| formula | symmetry | theory | remark | result |
|---|---|---|---|---|
| MnSn2Se3 | Pnma, #62 | r²SCAN | - | avg. spin mag. moment per Mn (own + induced) 4.9 Bohr magnetons |
| alpha-VIr | Cmmm | r²SCAN | With all its spins parallel, the crystal lies 0.47 meV per spin above this order in r2SCAN, which is far less than in the model. So its spins don't follow the model, and none of these values can be relied on | avg. spin mag. moment per V (own + induced) 0.21 Bohr magnetons |
| Rb2LiFeF6 | Fm-3m, #225 | r²SCAN+U | - | avg. spin mag. moment per Fe (own + induced) 5 Bohr magnetons |
| CaScSb | P4/nmm, #129 | r²SCAN | With all its spins parallel, the crystal lies 1.8 meV per spin above this order in r2SCAN+rVV10, which is far more than in the model. So its spins don't follow the model, and none of these values can be relied on | avg. spin mag. moment per Sc (own + induced) 0.63 Bohr magnetons |
| Eu2VO4 | C2/m, #12 | r²SCAN+U | - | avg. spin mag. moment per Eu (own + induced) 6.8 Bohr magnetons; avg. spin mag. moment per V (own + induced) 1.38 Bohr magnetons |
| MgZnPdF6 | P-31c | r²SCAN | - | avg. spin mag. moment per Pd (own + induced) 2 Bohr magnetons |
| cubic Laves phase EuAl2 | - | r²SCAN+U | - | avg. spin mag. moment per Eu (own + induced) 7.24 Bohr magnetons |
| CsCoRuCl6 | C2 | r²SCAN+U+rVV10 | - | avg. spin mag. moment per Co (own + induced) 3 Bohr magnetons; avg. spin mag. moment per Ru (own + induced) 1 Bohr magnetons |
| ScFe3C | Pm-3m, #221 | r²SCAN | With all its spins parallel, the crystal lies 20 meV per spin above this order in r2SCAN, which is far more than in the model. So its spins don't follow the model, and none of these values can be relied on | avg. spin mag. moment per Fe (own + induced) 1.64 Bohr magnetons |
| MnTiSnO6 | P42nm, #102 | r²SCAN+U | - | avg. spin mag. moment per Mn (own + induced) 3 Bohr magnetons |
| Ba2Ni(OH)6 | P21/c, #14 | r²SCAN+U | - | avg. spin mag. moment per Ni (own + induced) 2 Bohr magnetons |
| BaBiCr2O8 | C2/m, #12 | r²SCAN | - | avg. spin mag. moment per Cr (own + induced) 0.50 Bohr magnetons |
| Ho5V2O12 | P-1 | r²SCAN+U | - | avg. spin mag. moment per V (own + induced) 0.50 Bohr magnetons |
| MgNbMoO6 | P42nm, #102 | r²SCAN+U | - | avg. spin mag. moment per Mo (own + induced) 1 Bohr magnetons |
| MgMnSe2 | R3m | r²SCAN | - | avg. spin mag. moment per Mn (own + induced) 4.9 Bohr magnetons |
| EuHI | P4/nmm | r²SCAN+U | - | avg. spin mag. moment per Eu (own + induced) 6.98 Bohr magnetons |